DFT results

monoclinic Bi1 S3 Sc1 (P21/m, No. 11), Fe_{Sc} center, optimal growth conditions for forming the defect by r²SCAN+rVV10 with HSE06 band edges → defect formation energy at the valence band maximum (q = +2) 0.60 eV, defect formation energy at the valence band maximum (q = +1) 0.56 eV, defect formation energy at the valence band maximum (q = 0) 0.68 eV, defect formation energy at the valence band maximum (q = -1) 1.59 eV
monoclinic Ag4 Ge2 Hg1 S7 (Cc, No. 9), Ag_{Hg} center, optimal growth conditions for forming the defect by r²SCAN with HSE06 band edges → defect formation energy at the valence band maximum (q = 0) 0.68 eV, defect formation energy at the valence band maximum (q = -1) 0.78 eV
LiTlS (P4/nmm), S on Tl's site, in the growth that favours it most by r²SCAN+rVV10 with HSE06 band edges → defect formation energy at the valence band maximum (q = +1) 0.66 eV, defect formation energy at the valence band maximum (q = -1) 1.72 eV
trigonal Ag1 As1 O6 Te1 (P-31c, No. 163), v_{Ag} center, assuming phase equilibrium with the bulk decomposition products by r²SCAN with HSE06 band edges (remark: further charges may be stable) → defect formation energy at the valence band maximum (q = -1) 2.12 eV
Sr6Y2Ga4O15 (C2), F on O's site, site 4c at 0.07 0.64 0.69, in the growth that favours it most by r²SCAN with HSE06 band edges → defect formation energy at the valence band maximum (q = +1) -2.79 eV, defect formation energy at the valence band maximum (q = 0) 1.74 eV, defect formation energy at the valence band maximum (q = -1) 5.38 eV
Mg2SnSiP4 (I-4), Si vacancy, in the growth that favours it most by r²SCAN with HSE06 band edges → defect formation energy at the valence band maximum (q = +4) 1.65 eV, defect formation energy at the valence band maximum (q = +3) 1.02 eV, defect formation energy at the valence band maximum (q = +2) 0.74 eV, defect formation energy at the valence band maximum (q = +1) 1.20 eV, defect formation energy at the valence band maximum (q = 0) 1.91 eV, defect formation energy at the valence band maximum (q = -1) 4.21 eV
rock-salt RbH, K-on-Rb substitution, in equilibrium with the competing phases the host would decompose into by r²SCAN+rVV10 with HSE06 band edges (remark: further charges may be stable) → defect formation energy at the valence band maximum (q = +2) -2.19 eV, defect formation energy at the valence band maximum (q = 0) 0.02 eV
trigonal ordered Cd0.5Zn0.5Se (P3m1, No. 156), Se_{i} center, optimal growth conditions for forming the defect by r²SCAN+rVV10 with HSE06 band edges → defect formation energy at the valence band maximum (q = +2) 1.26 eV, defect formation energy at the valence band maximum (q = 0) 1.31 eV, defect formation energy at the valence band maximum (q = -1) 3.51 eV, defect formation energy at the valence band maximum (q = -2) 5.35 eV
monoclinic Ba3 F3 N1 (P21/m, No. 11), F_{N} center, assuming phase equilibrium with the bulk decomposition products by r²SCAN with HSE06 band edges (remark: further charges may be stable) → defect formation energy at the valence band maximum (q = +2) -2.24 eV
alpha-aluminum(III) oxide, As_{Al} center, optimal growth conditions for forming the defect by r²SCAN with HSE06 band edges → defect formation energy at the valence band maximum (q = -4) 31.39 eV
triclinic ordered Sb2Se0.75S2.25 (P-1, No. 2), Tb_{Sb} center, 2i site at (0.14, 0.82, 0.53), under the growth conditions most favorable for the defect by r²SCAN+rVV10 with HSE06 band edges (remark: further charges may be stable) → defect formation energy at the valence band maximum (q = +2) -0.31 eV, defect formation energy at the valence band maximum (q = 0) 0.23 eV, defect formation energy at the valence band maximum (q = -2) 2.75 eV
monoclinic Ag2 Cd1 S1 Se3 Sn1 (Cm, No. 8), N_{S} center, optimal growth conditions for forming the defect by r²SCAN+rVV10 with HSE06 band edges (remark: further charges may be stable) → defect formation energy at the valence band maximum (q = -1) 4.00 eV